Task: estimate the PBE result for CuMo (space group P4/mmm, #123).
Answer: min. optical phonon freq. at Γ (imag. as negative) 160.2 cm^-1

Task: estimate the PBEsol result for ZnMgSe2 (space group P3m1, #156).
Answer: min. optical phonon freq. at Γ (imag. as negative) 50.12 cm^-1, ⟨ε∞⟩ 6.023 and directionally averaged long-wavelength refractive index 2.454

Q: What does PBEsol give for Al3P2As (space group P3m1)?
A: The min. optical phonon freq. at Γ (imag. as negative) is 74.86 cm^-1, the ⟨ε∞⟩ is 8.703, the direction-averaged CLTE at 300 K is 3.035 ppm/°C, the in-plane (⊥ c) coefficient of linear thermal expansion at 300 K is 2.959 ppm/°C, the linear thermal expansivity along c at 300 K is 3.187 ppm/°C and the thermodynamic Grüneisen parameter γth at 300 K is 0.450.

Task: estimate the PET-OMAD-S (machine-learned potential) result for Ru2NbTa (space group P4/mmm, #123).
Answer: min. optical phonon freq. at Γ (imag. as negative) 111.7 cm^-1